DFT results

hybrid DFT (HSE06) run on monoclinic ThB4O8 in #15 finished: unit-cell volume (52 atoms) = 448.8 Å³
r²SCAN+D3(BJ) run on orthorhombic PdCu5Zn6 in #65 finished: unit-cell volume = 299.0 Å³, number of atoms in the cell = 24
revTPSS run on chalcopyrite MnGeAs2 finished: unit-cell volume = 367.7 Å³, number of formula units Z = 4, volume per atom = 22.98 Å³
MACE-MPA-0 (machine-learned potential) run on rhombohedral LuYHg6 in #166 finished: unit-cell volume (hexagonal axes) = 561.0 Å³, number of formula units Z = 3